First-principles data

| Crystal | Case | Method | Surface IP [eV] |
|---|---|---|---|
| rhombohedral silver bismuth diselenide | (10-11) face, outermost layer a half-occupied layer of Bi, subsurface Se, from the bulk band edges | HSE | 4.39 |